PET-MAD-S 1.6 (machine-learned potential) run on LuInW2O8 (P-3m1) finished: conventional cell volume (12 atoms) = 225.9 Å³
r2SCAN+D4 run on WZ InP finished: conventional cell volume (Z = 2) = 101.9 Å³
r²SCAN run on In4AlGaN6 (Pm) finished: conventional cell volume (12 atoms) = 166.7 Å³
r2SCAN+rVV10 run on Eu3AsBr3 (Pm-3m) finished: conventional cell volume = 224.6 Å³, number of atoms in the cell = 7, volume per atom = 32.09 Å³
r2SCAN+rVV10 run on Cd5TeSe4 (I-4) finished: conventional cell volume = 590.8 Å³, number of formula units Z = 2
PET-MAD-S 1.6 (machine-learned potential) run on SrAlPt2Sn (I-4m2) finished: conventional cell volume = 215.7 Å³, number of formula units Z = 2, volume per atom = 21.57 Å³
r²SCAN run on Ag2InF5 (Cmcm) finished: conventional cell volume (Z = 4) = 552.8 Å³
HSEsol run on AlRuAs (P4/nmm) finished: conventional cell volume = 92.25 Å³, number of atoms in the cell = 6
SevenNet-l3i5+D3(BJ) (machine-learned potential) run on ZrGe2SiO8 (Cmmm) finished: conventional cell volume (24 atoms) = 239.9 Å³
HSE06+D3 run on CO2 (R-3m) (remark: doubtful: two programs disagree under rVV10) finished: conventional cell volume (hexagonal axes, 9 atoms) = 139.0 Å³
PBEsol run on Au2PBi (I-42d) finished: conventional cell volume (Z = 4) = 374.2 Å³, volume per atom = 23.39 Å³
LDA run on ZrV3S8 (P-3m1) finished: conventional cell volume = 198.2 Å³, number of atoms in the cell = 12
r²SCAN run on BaCu2Se2 (I4/mmm) finished: conventional cell volume = 217.1 Å³, number of formula units Z = 2
TPSS run on AlBAs2 (R3m) finished: conventional cell volume (hexagonal axes, Z = 3) = 222.8 Å³
r²SCAN run on La2Hg6Cd8Zn3 (R-3m) finished: conventional cell volume (hexagonal axes, Z = 3) = 1243 Å³, volume per atom = 21.80 Å³
r²SCAN run on Ca3Mg2Al (P4/mmm) finished: conventional cell volume (Z = 1) = 175.4 Å³, volume per atom = 29.23 Å³